DFT results

When triclinic TaWS4 in P1, no. 1 is calculated with HSE06+D3(BJ), the calculated band gap is 0.00 eV.

We ran HSEsol on monoclinic Cd31GeSe24S8 in Cm, no. 8 and found that its volume is 27.1 Å³ per atom.

When orthorhombic Cs6Po2Se in Immm, no. 71 is calculated with r2SCAN+rVV10, the energy above hull is 30 meV/atom, the cohesive energy is 2.53 eV/atom, the density is 4.20 g/cm³ and the formation energy with spin-orbit coupling is -1.127 eV/atom.

When orthorhombic RuRhInSn in Pmmm, no. 47 is calculated with r2SCAN, the states at the Fermi level per eV per atom of its element (Ru 4d) is 0.62, the states at the Fermi level per eV per atom of its element (Rh 4d) is 0.47, the states at the Fermi level per eV per atom of its element (In 5s) is 0.056, the states at the Fermi level per eV per atom of its element (In 5p) is 0.11, the states at the Fermi level per eV per atom of its element (Sn 5s) is 0.097 and the states at the Fermi level per eV per atom of its element (Sn 5p) is 0.15.

When ilmenite cadmium metastannate (-1.2% uniaxial strain along [1-100]) is calculated with r2SCAN+D3(BJ)-ATM, the mean electron mass is 0.21 electron masses.

When monoclinic BaPd3Si5 in C2/m, no. 12 is calculated with r2SCAN, the density is 5.68 g/cm³, the energy above competing phases is 45 meV/atom, the cohesive energy is 4.68 eV/atom and the states at Fermi level is 0.20 per eV per atom.

We ran r2SCAN+U+rVV10 on triclinic Tl6Fe3Br14 in P1, no. 1 and found that its volume is 32.5 Å³ per atom.

When Ta2C (10-10) (P-3m1) on an AlGaN2 (010) (Pmc21) [wurtzite (10-10)] substrate is calculated with r2SCAN+rVV10 with HSE06 band edges (remark: this method failed a lab check: a barrier's change between two metals on one substrate), the electron barrier is 1.82 eV and the hole barrier is 2.57 eV.

When a solid solution of tin in iridium at a temperature of 800 K is calculated with r2SCAN, the free energy of segregation to grain boundaries is -0.767 eV, the segregation energy at the deepest site is -1.068 eV and the volume added per dissolved atom is 4.840 Å³.

When the (010) surface of V3Sn in Cmcm (ending in VSn over 2 V) is calculated with r2SCAN, the surface energy is 1.62 J/m².

We ran r2SCAN on α-lead dioxide in Pbcn, no. 60 and found that its nearest neighbours (Pb–O) is 2.14 Å.

We ran r2SCAN+rVV10 on Mo (110)/Sc2O3 (110) (remark: this method failed a lab check: a work of adhesion's change between two substrates) and found that its work of separation is 1.64 J/m², its work of adhesion (at most twice the metal's surface energy) is 1.64 J/m² and its contact angle is 121 degrees.